DFT results

Within r²SCAN, ZrNi4Au (F-43m) is found to have a reflectance (450 nm) of 46 %, a reflectance (550 nm) of 60 %, a reflectance (633 nm) of 67 % and a reflectance (650 nm) of 67 %.

Au6In2Ga (P-3m1) was studied in r²SCAN, where its reflectance (450 nm) equals 60 %, its reflectance (550 nm) equals 53 %, its reflectance (633 nm) equals 60 % and its reflectance (650 nm) equals 62 %.

monoclinic intermetallic Ba2Ir2ZnSn3 (Cm) was studied in r²SCAN, where its reflectance (450 nm) equals 39 %, its reflectance (550 nm) equals 40 %, its reflectance (633 nm) equals 46 % and its reflectance (650 nm) equals 48 %.

tetragonal Zr6CON (P42nm) was studied in r²SCAN, where its reflectance (450 nm) equals 41 %, its reflectance (550 nm) equals 43 %, its reflectance (633 nm) equals 44 % and its reflectance (650 nm) equals 45 %.

Sr2Ag5In5 (Pmmm) was studied in r²SCAN, where its reflectance (450 nm) equals 61 %, its reflectance (550 nm) equals 67 %, its reflectance (633 nm) equals 63 % and its reflectance (650 nm) equals 62 %.

Within r²SCAN, monoclinic intermetallic Sc3Ru2Ga4 (C2/m) is found to have a reflectance (450 nm) of 50 %, a reflectance (550 nm) of 52 %, a reflectance (633 nm) of 54 % and a reflectance (650 nm) of 54 %.

tetragonal intermetallic ScZrPd14 (P4/mmm) was studied in r²SCAN, where its reflectance (450 nm) equals 58 %, its reflectance (550 nm) equals 59 %, its reflectance (633 nm) equals 54 % and its reflectance (650 nm) equals 53 %.

tetragonal intermetallic YPd9Al2 (P4/mmm) was studied in r²SCAN, where its reflectance (450 nm) equals 59 %, its reflectance (550 nm) equals 57 %, its reflectance (633 nm) equals 56 % and its reflectance (650 nm) equals 56 %.

orthorhombic intermetallic Sr3Mg3Ga8 (Immm) was studied in r²SCAN, where its reflectance (450 nm) equals 64 %, its reflectance (550 nm) equals 60 %, its reflectance (633 nm) equals 58 % and its reflectance (650 nm) equals 58 %.

trigonal Ti6N (titanium nitride) (P-31m) was studied in r²SCAN, where its reflectance (450 nm) equals 54 %, its reflectance (550 nm) equals 57 %, its reflectance (633 nm) equals 55 % and its reflectance (650 nm) equals 55 %.

tetragonal intermetallic LaAu2Zn4 (P42/mnm) was studied in r²SCAN, where its reflectance (450 nm) equals 61 %, its reflectance (550 nm) equals 65 %, its reflectance (633 nm) equals 63 % and its reflectance (650 nm) equals 64 %.

Within r2SCAN+rVV10, LaMgSnBi (Pmmm) is found to have a reflectance (450 nm) of 51 %, a reflectance (550 nm) of 54 %, a reflectance (633 nm) of 61 % and a reflectance (650 nm) of 64 %.

rhombohedral MnSbS2 (R-3m) was studied in r²SCAN, where its reflectance (450 nm) equals 46 %, its reflectance (550 nm) equals 48 %, its reflectance (633 nm) equals 54 % and its reflectance (650 nm) equals 53 %.

Within r²SCAN, monoclinic Zr3Te (zirconium telluride) (P21/m) is found to have a reflectance (450 nm) of 50 %, a reflectance (550 nm) of 51 %, a reflectance (633 nm) of 53 % and a reflectance (650 nm) of 53 %.

Within r²SCAN, hexagonal intermetallic LuNiZn4 (P-6m2) is found to have a reflectance (450 nm) of 51 %, a reflectance (550 nm) of 52 %, a reflectance (633 nm) of 53 % and a reflectance (650 nm) of 52 %.

Within r²SCAN, ScNi2Al3 (P6/mmm) is found to have a reflectance (450 nm) of 40 %, a reflectance (550 nm) of 46 %, a reflectance (633 nm) of 45 % and a reflectance (650 nm) of 45 %.

tetragonal EuRu2Si2 (europium ruthenium silicide) (I4/mmm) was studied in r²SCAN, where its reflectance (450 nm) equals 42 %, its reflectance (550 nm) equals 45 %, its reflectance (633 nm) equals 45 % and its reflectance (650 nm) equals 45 %.

Within r²SCAN, Zr2PtSi (Amm2) is found to have a reflectance (450 nm) of 47 %, a reflectance (550 nm) of 53 %, a reflectance (633 nm) of 53 % and a reflectance (650 nm) of 54 %.

Within r²SCAN, tetragonal intermetallic BaMg2Zn2 (I4/mmm) is found to have a reflectance (450 nm) of 65 %, a reflectance (550 nm) of 69 %, a reflectance (633 nm) of 68 % and a reflectance (650 nm) of 68 %.

Within r²SCAN, hexagonal HfTiCSb (P63mc) is found to have a reflectance (450 nm) of 40 %, a reflectance (550 nm) of 54 %, a reflectance (633 nm) of 55 % and a reflectance (650 nm) of 54 %.

tetragonal intermetallic ZnGa5Al4 (I4) was studied in r²SCAN, where its reflectance (450 nm) equals 86 %, its reflectance (550 nm) equals 87 %, its reflectance (633 nm) equals 87 % and its reflectance (650 nm) equals 87 %.

ε-Fe2N was studied in r²SCAN, where its reflectance (450 nm) equals 48 %, its reflectance (550 nm) equals 50 %, its reflectance (633 nm) equals 51 % and its reflectance (650 nm) equals 51 %.

cubic intermetallic NiRhCuSn (F-43m) was studied in r²SCAN, where its reflectance (450 nm) equals 45 %, its reflectance (550 nm) equals 50 %, its reflectance (633 nm) equals 48 % and its reflectance (650 nm) equals 49 %.

tetragonal intermetallic Pt6InGa (P4/mmm) was studied in r²SCAN, where its reflectance (450 nm) equals 63 %, its reflectance (550 nm) equals 65 %, its reflectance (633 nm) equals 62 % and its reflectance (650 nm) equals 61 %.

Within r²SCAN, monoclinic intermetallic Cu2PtGa (P21/m) is found to have a reflectance (450 nm) of 51 %, a reflectance (550 nm) of 59 %, a reflectance (633 nm) of 62 % and a reflectance (650 nm) of 63 %.

Ta2PtS5 (Cmcm) was studied in r2SCAN+rVV10, where its reflectance (450 nm) equals 33 %, its reflectance (550 nm) equals 32 %, its reflectance (633 nm) equals 32 % and its reflectance (650 nm) equals 32 %.

Within r²SCAN, tetragonal intermetallic Co4PdPt5 (P4/mmm) is found to have a reflectance (450 nm) of 65 %, a reflectance (550 nm) of 68 %, a reflectance (633 nm) of 67 % and a reflectance (650 nm) of 68 %.

trigonal intermetallic Mg3Ni2Rh (P-3m1) was studied in r²SCAN, where its reflectance (450 nm) equals 48 %, its reflectance (550 nm) equals 57 %, its reflectance (633 nm) equals 67 % and its reflectance (650 nm) equals 68 %.

Within r2SCAN+rVV10, hexagonal GaMo3Te3 (gallium molybdenum telluride) (P63/m) is found to have a reflectance (450 nm) of 51 %, a reflectance (550 nm) of 50 %, a reflectance (633 nm) of 51 % and a reflectance (650 nm) of 50 %.

Within r²SCAN, tetragonal intermetallic Zr4NbRu5 (P4/mmm) is found to have a reflectance (450 nm) of 52 %, a reflectance (550 nm) of 53 %, a reflectance (633 nm) of 53 % and a reflectance (650 nm) of 53 %.

Within r²SCAN, cubic intermetallic SrCaMgIn (F-43m) is found to have a reflectance (450 nm) of 67 %, a reflectance (550 nm) of 65 %, a reflectance (633 nm) of 60 % and a reflectance (650 nm) of 59 %.

monoclinic intermetallic Cu6ZnGa2 (C2/m) was studied in r²SCAN, where its reflectance (450 nm) equals 57 %, its reflectance (550 nm) equals 67 %, its reflectance (633 nm) equals 72 % and its reflectance (650 nm) equals 73 %.